Simulation summary

At the r2SCAN+U level, NaMnBO3 [C2/c] shows a me* at 12° from [101] of 0.42 m₀, an electron effective mass along [010] of 0.56 m₀ and a me* at 20° from [10−1] of 0.57 m₀.
At the r2SCAN+rVV10 level, C5H11N3S [P21/c] shows an electron effective mass me* at 11° from the (001) normal of 1.1 m₀, an electron effective mass along [010] of 3.1 m₀ and an electron effective mass at 11° from the a axis of 3.6 m₀.
At the r2SCAN+U level, AlCrIrO6 [P42nm] shows an electron effective mass in the ab plane of 2.9 m₀ and an electron m* (∥ c) of 3.2 m₀.
According to r2SCAN+rVV10, NbOI2Br [C2] has an effective electron mass at 5° to the c direction of 2.8 m₀, an electron effective mass along [010] of 6.8 m₀ and an electron mass in a direction 5° away from the perpendicular to the b–c plane of 35 m₀.
At the r2SCAN+rVV10 level, C4H32N2O20P4Zn [P-1] shows a me* at 20° from [1−1−1] of 0.64 m₀, a me* at 8° from [101] of 0.68 m₀ and a me* at 5° from [110] of 0.94 m₀.
At the r2SCAN level, AgBiPdF6 [P42nm] shows an electron effective mass in the ab plane of 12 m₀.
At the r2SCAN+U level, Ca9Y3Co4O24 [P1] shows a me* at 10° from [1−10] of 22 m₀ and a me* at 9° from [11−1] of 40 m₀.
According to r2SCAN, BaGa12O19 [P63mc] has an electron effective mass in the ab plane of 0.28 m₀ and an electron m* (∥ c) of 0.29 m₀.
According to r2SCAN+rVV10, CsBiZn2Br8 [R-3] has an electron effective mass in the ab plane of 0.55 m₀ and an electron m* (∥ c) of 5.3 m₀.
At the r2SCAN level, KGa(SO4)2 [C2/m] shows an electron effective mass along [010] of 0.44 m₀, an electron effective mass at 14° from the a axis of 0.89 m₀ and an electron effective mass me* at 14° from the (001) normal of 1.1 m₀.
At the r2SCAN level, Na2NpGeO6 [P42/m] shows an electron effective mass in the ab plane of 8.0 m₀ and an electron m* (∥ c) of 4.5 m₀.
At the r2SCAN+U level, Ra3MnO5 [I4/mcm] shows an electron m* (∥ c) of 23 m₀.
At the r2SCAN+rVV10 level, BaHI2 [C2/m] shows an electron effective mass along [010] of 0.51 m₀, an electron effective mass at 9° from the a axis of 0.75 m₀ and an electron effective mass me* at 9° from the (001) normal of 1.6 m₀.
According to r2SCAN+rVV10, CaYAgTeSe2 [Cmcm] has a conduction-band effective mass along a of 0.36 m₀, an electron m* (∥ c) of 1.4 m₀ and an electron effective mass along [010] of 2.6 m₀.
At the r2SCAN+rVV10 level, RbCa2PuCl8 [P2/m] shows an electron effective mass me* at 18° from the (001) normal of 12 m₀.
According to r2SCAN+rVV10, C13H12ClNO3S [P-1] has a me* at 8° from [011] of 10 m₀ and a me* at 15° from [01−1] of 12 m₀.
At the r2SCAN level, Mg3HgS4 [Pmn21] shows a conduction-band effective mass along a of 0.27 m₀, an electron m* (∥ c) of 0.31 m₀ and an electron effective mass along [010] of 0.37 m₀.
At the r2SCAN+rVV10 level, C4H5CdClN2O3 [P21/c] shows an electron effective mass at 23° from the a axis of 8.3 m₀, an electron effective mass along [010] of 12 m₀ and an electron effective mass me* at 23° from the (001) normal of 22 m₀.
According to r2SCAN+rVV10, K2GaAs2 [P21/c] has an effective electron mass at 19° to the c direction of 0.76 m₀, an electron effective mass along [010] of 0.84 m₀ and an electron mass in a direction 19° away from the perpendicular to the b–c plane of 2.2 m₀.
According to r2SCAN, K2NaPbF6 [P21/c] has an electron effective mass along [010] of 2.9 m₀, a conduction-band effective mass along a of 3.4 m₀ and an out-of-plane (⊥ ab) electron effective mass m* of 11 m₀.
According to r2SCAN+rVV10, C24H30Dy2O18P6 [P-1] has an electron effective mass at 8° from the a axis of 1.4 m₀ and an electron effective mass m* along a direction tilted 18° from the reciprocal axis b* of 4.2 m₀.
According to r2SCAN+rVV10, BaAgScTe2Se [Cmcm] has a conduction-band effective mass along a of 0.35 m₀, an electron effective mass along [010] of 1.0 m₀ and an electron m* (∥ c) of 1.3 m₀.
According to r2SCAN+rVV10, Cd3AsCl3 [Pnma] has an electron effective mass along [010] of 0.23 m₀, a conduction-band effective mass along a of 0.23 m₀ and an electron m* (∥ c) of 0.25 m₀.
At the r2SCAN+U level, CaCr2F10 [C2] shows a conduction-band effective mass along a of 16 m₀ and an electron effective mass along [010] of 25 m₀.